Calculated properties

Within G0W0@r2SCAN, triclinic H7 K3 O17 S4 (space group P1) is found to have a theoretical direct–fundamental quasiparticle gap difference (G₀W₀, electron–hole interaction neglected) of 0.05 eV.

Within G0W0@r2SCAN, rhombohedral K1 La1 O2 (space group R-3m) is found to have a theoretical direct–fundamental quasiparticle gap difference (G₀W₀, electron–hole interaction neglected) of 0.00 eV.

trigonal B1 Br2 H4 Tl3 (space group P3m1) was studied in G0W0@r2SCAN, where its theoretical direct–fundamental quasiparticle gap difference (G₀W₀, electron–hole interaction neglected) equals 0.04 eV.

orthorhombic Br1 Cl2 Ge1 K1 (space group Pnma) was studied in G0W0@r2SCAN, where its theoretical direct–fundamental quasiparticle gap difference (G₀W₀, electron–hole interaction neglected) equals 0.07 eV.

Within G0W0@r2SCAN, CdZn(SCN)4 (space group I-4) is found to have a theoretical direct–fundamental quasiparticle gap difference (G₀W₀, electron–hole interaction neglected) of 0.18 eV.

Within G0W0@r2SCAN, rhombohedral Ag2 Ba2 Te3 (space group R-3m) is found to have a theoretical direct–fundamental quasiparticle gap difference (G₀W₀, electron–hole interaction neglected) of 0.02 eV.

Within G0W0@r2SCAN, CaTiSiO5 (space group C2/c) is found to have a theoretical direct–fundamental quasiparticle gap difference (G₀W₀, electron–hole interaction neglected) of 0.08 eV.